{"compound": "YPS", "space_group": "P4/nmm", "method": "r²SCAN", "volume of the conventional unit cell (Z = 2) [Å³]": 116.5}
{"compound": "tetragonal KNaO", "space_group": "P4/nmm, #129", "method": "TM", "unit cell volume (Z = 2) [Å³]": 97.35}
{"compound": "trigonal HgSiNP", "space_group": "P3m1, #156", "method": "GGA-PBE", "conventional cell volume (Z = 1) [Å³]": 71.00}
{"compound": "orthorhombic HfZrSi₄", "space_group": "F222, #22", "method": "PET-OMAD-S (machine-learned potential)", "volume of the conventional unit cell [Å³]": 384.3, "number of atoms in the cell": 24, "volume per atom [Å³]": 16.01}
{"compound": "cubic Nb₃In", "space_group": "Pm3̄n, #223", "method": "r²SCAN", "unit cell volume [Å³]": 149.7, "number of atoms in the cell": 8}
{"compound": "orthorhombic Mn₂CrBr₂Cl₄", "space_group": "Pnnm, #58", "method": "r2SCAN+U+rVV10", "unit-cell volume [Å³]": 426.6, "number of atoms in the cell": 18}
{"compound": "hexagonal MnGaO₃", "space_group": "P6₃/mmc, #194", "method": "r²SCAN", "unit cell volume [Å³]": 103.9, "number of atoms in the cell": 10}
{"compound": "alpha-MoB2", "space_group": "P6/mmm", "method": "HSE", "volume of the conventional unit cell [Å³]": 25.81, "number of formula units Z": 1}
{"compound": "rhombohedral PtCo₃Ni", "space_group": "R3m, #160", "method": "PET-OMat-S (machine-learned potential)", "cell volume V (hexagonal axes, Z = 3) [Å³]": 181.5}
{"compound": "tetragonal MnFeCo₆", "space_group": "P4/mmm, #123", "method": "PET-OMat-S (machine-learned potential)", "cell volume (8 atoms) [Å³]": 87.70, "volume per atom [Å³]": 10.96}
{"compound": "tetragonal CuAlGeS₄", "space_group": "I4̄, #82", "method": "r2SCAN+rVV10", "unit cell volume [Å³]": 276.2, "number of atoms in the cell": 14, "volume per atom [Å³]": 19.73}
{"compound": "HfSnSi2O8", "space_group": "I-4m2", "method": "GGA-PBEsol", "unit cell volume [Å³]": 258.1, "number of atoms in the cell": 24}
{"compound": "La3Au2Sn4", "space_group": "C2/m", "method": "GGA-PBEsol", "unit cell volume [Å³]": 484.9, "number of formula units Z": 2}
{"compound": "tetragonal HfCoGa₅", "space_group": "P4/mmm, #123", "method": "MACE-MPA-0 (machine-learned potential)", "conventional cell volume [Å³]": 112.1, "number of atoms in the cell": 7, "volume per atom [Å³]": 16.02}
{"compound": "triclinic TaTiW₈", "space_group": "P1̄, #2", "method": "r2SCAN+SOC", "unit cell volume (10 atoms) [Å³]": 160.4}
{"compound": "CdAlAsSe", "space_group": "R3m", "method": "LDA", "unit-cell volume (hexagonal axes) [Å³]": 292.3, "number of formula units Z": 3}
{"compound": "tetragonal Hf₂Ti₂IrCu", "space_group": "P4/mmm, #123", "method": "GGA-PBEsol", "unit cell volume (Z = 1) [Å³]": 99.18, "volume per atom [Å³]": 16.53}
{"compound": "tetragonal SrIr₂In₂", "space_group": "I4/mmm, #139", "method": "LDA", "volume of the unit cell (10 atoms) [Å³]": 216.7}
{"compound": "GeWO4", "space_group": "Pnna", "method": "B3LYP", "cell volume [Å³]": 330.5, "number of formula units Z": 4}
{"compound": "orthorhombic Bi₅Nb₃O₁₅", "space_group": "Pnc2, #30", "method": "r2SCAN+rVV10", "volume of the conventional unit cell (Z = 2) [Å³]": 646.8}
{"compound": "orthorhombic Mn₅PdPt₆", "space_group": "Immm, #71", "method": "r²SCAN", "volume of the conventional unit cell [Å³]": 355.0, "number of formula units Z": 2}
{"compound": "triclinic CoB₁₂S₁₁O₅₄", "space_group": "P1, #1", "method": "r2SCAN+rVV10", "unit cell volume (Z = 1) [Å³]": 819.8}
{"compound": "Cs2Li3InS4", "space_group": "Ibam", "method": "r²SCAN", "unit cell volume (40 atoms) [Å³]": 1006}
{"compound": "monoclinic CsTlCl₃", "space_group": "P2₁/c, #14", "method": "r2SCAN+rVV10", "cell volume V [Å³]": 670.8, "number of atoms in the cell": 20}
{"compound": "monoclinic V₈WGe", "space_group": "C2/m, #12", "method": "r²SCAN", "volume of the conventional unit cell [Å³]": 272.2, "number of atoms in the cell": 20, "volume per atom [Å³]": 13.61}
{"compound": "Ti6NiRh5", "space_group": "Immm", "method": "r²SCAN", "conventional cell volume [Å³]": 348.0, "number of atoms in the cell": 24}
{"compound": "orthorhombic CsPbBr₃", "method": "MACE-MPA-0 (machine-learned potential)", "volume of the unit cell (20 atoms) [Å³]": 816.3}
{"compound": "V2WSi6", "space_group": "C222", "method": "r²SCAN", "unit cell volume [Å³]": 230.6, "number of formula units Z": 2}
{"compound": "CsRbInBr5", "space_group": "Pmmm", "method": "GGA-PBEsol", "unit cell volume (Z = 1) [Å³]": 311.2, "volume per atom [Å³]": 38.90}
{"compound": "SnSi5Ge6", "space_group": "Pmm2", "method": "PET-OMAD-S (machine-learned potential)", "cell volume V (Z = 1) [Å³]": 267.2, "volume per atom [Å³]": 22.27}
{"compound": "cubic SrCdYTaO₆", "space_group": "F4̄3m, #216", "method": "vdW-DF-cx", "volume of the conventional unit cell [Å³]": 556.1, "number of formula units Z": 4}
{"compound": "hexagonal close-packed Pd", "method": "GGA-PBEsol", "conventional cell volume (2 atoms) [Å³]": 29.20, "volume per atom [Å³]": 14.60}